Calculated properties

Mg3MnTe4 (I-42m, tetragonal), plane: (0 0 1), along: 1 0 0; r²SCAN; ideal shear strength on the (001) plane along the a axis 4.73 GPa; critical shear strain γc at peak stress 25 %